First-principles data

r2SCAN meta-GGA run on rhombohedral Cs2PaMo3O12 [R-3m, no. 166] finished: net magnetization = 0.1 μ_B/atom